Simulation summary

NiCuSn2 (P-3m1)
functional: PBEsol
ρ: 8.564 g/cc
avg. NN distance rNN: 2.557 Å
unit-cell parameter a: 3.996 Å
lattice parameter c: 5.042 Å
average distance from the Ni site to its 8 nearest neighbors: 2.575 Å

trigonal Sr3O2CN2 (P-3m1, #164)
functional: r2SCAN
ρ: 4.12 g/cc
signed distance to the hull of all other phases (positive above): 26 meV per atom
cohesive energy: 5.49 eV per atom

tetragonal CoCsO2 (I-42d, #122)
functional: r2SCAN+U
ρ: 5.11 g/cc
signed distance to the hull of all other phases (positive above): 35 meV per atom

Fe3Sn (Pm-3m)
functional: r2SCAN
ρ: 8.49 g/cc
signed distance to the hull of all other phases (positive above): 92 meV per atom
cohesive energy: 4.22 eV per atom
density of states at the Fermi level: 0.39 per eV per atom

GdRhAl (Pnma)
functional: PBE
ρ: 8.10 g/cc
signed distance to the hull of all other phases (positive above): -45 meV per atom
cohesive energy: 5.16 eV per atom
density of states at the Fermi level: 0.68 per eV per atom

3R-FeCuO2
functional: r2SCAN
ρ: 5.55 g/cc
signed distance to the hull of all other phases (positive above): 29 meV per atom
cohesive energy: 4.78 eV per atom
experiment: density = 5.52 g/cm³ (delafossite, calculated from cell of artificial material, X-ray density)

orthorhombic Tm2S3 (Pnma, #62)
functional: HSE06
ρ: 7.02 g/cc
signed distance to the hull of all other phases (positive above): 39 meV per atom
experiment: density = 6.83 g/cm³ (III, Sb2S3 type, single crystal, directly measured density)

tetragonal CaB2C2 (I4/mcm, #140)
functional: r2SCAN+rVV10
ρ: 2.72 g/cc
cohesive energy: 6.49 eV per atom

Hf2CP (R-3m)
functional: PBEsol
ρ: 11.26 g/cc
avg. NN distance rNN: 2.393 Å
unit-cell parameter a: 3.406 Å
lattice parameter c: 17.61 Å
average distance from the P site to its 6 nearest neighbors: 2.595 Å

cubic InTl2Cd (Fm-3m, #225)
functional: r2SCAN
ρ: 9.61 g/cc
cohesive energy: 1.84 eV per atom
density of states at the Fermi level: 0.492 per eV per atom

tetragonal TlCsTe2 (I-4m2, #119)
functional: r2SCAN
ρ: 5.84 g/cc
cohesive energy: 2.48 eV per atom

NaBO2 (P21/c)
functional: r2SCAN
ρ: 2.49 g/cc
signed distance to the hull of all other phases (positive above): 32 meV per atom
cohesive energy: 5.64 eV per atom
experiment: NaBO2 (R-3c): density = 2464 kg/m³ (298 K)

LuNi2Ge2 (I4/mmm)
functional: r2SCAN
ρ: 9.43 g/cc
signed distance to the hull of all other phases (positive above): -27 meV per atom
cohesive energy: 4.93 eV per atom
density of states at the Fermi level: 0.59 per eV per atom

trigonal V2TlNaK2O6F2 (P-3m1, #164)
functional: BEEF-vdW
ρ: 3.56 g/cc

orthorhombic MoZnTeO6 (P21212, #18)
functional: r2SCAN
ρ: 5.37 g/cc
signed distance to the hull of all other phases (positive above): 4 meV per atom
cohesive energy: 4.61 eV per atom
experiment: density = 5.412 g/cm³ (orthorhombic, from X-ray cell)

monoclinic Mo7Nb3La3S23 (C2/m, #12)
functional: r2SCAN+rVV10
ρ: 5.06 g/cc
cohesive energy: 5.43 eV per atom
density of states at the Fermi level: 0.08 per eV per atom

orthorhombic NaGe2N3 (Cmc21, #36)
functional: r2SCAN
ρ: 4.78 g/cc
cohesive energy: 4.21 eV per atom

rhombohedral CdK4P2 (R-3m, #166)
functional: r2SCAN+rVV10
ρ: 2.22 g/cc
signed distance to the hull of all other phases (positive above): -46 meV per atom
cohesive energy: 2.19 eV per atom

Co3Mo2Si Laves phase
functional: r2SCAN
ρ: 9.22 g/cc
signed distance to the hull of all other phases (positive above): 28 meV per atom
cohesive energy: 5.20 eV per atom
density of states at the Fermi level: 1.00 per eV per atom

tetragonal TcMoCe2Si2 (P-4m2, #115)
functional: PBE
ρ: 7.04 g/cc
signed distance to the hull of all other phases (positive above): 76 meV per atom
cohesive energy: 5.62 eV per atom
density of states at the Fermi level: 1.92 per eV per atom

tetragonal RuTa2 (I4/mmm, #139)
functional: r2SCAN
ρ: 15.55 g/cc
cohesive energy: 7.74 eV per atom
density of states at the Fermi level: 0.65 per eV per atom

orthorhombic Pd2Li2O3 (Immm, #71)
functional: r2SCAN
ρ: 5.95 g/cc
signed distance to the hull of all other phases (positive above): 114 meV per atom
cohesive energy: 3.98 eV per atom

Ba4CrCoAs4 (P-1)
functional: r2SCAN
ρ: 5.25 g/cc
cohesive energy: 3.76 eV per atom
density of states at the Fermi level: 0.274 per eV per atom

ThW2O8 (P-3m1)
functional: rev-vdW-DF2
ρ: 6.73 g/cc
signed distance to the hull of all other phases (positive above): 75 meV per atom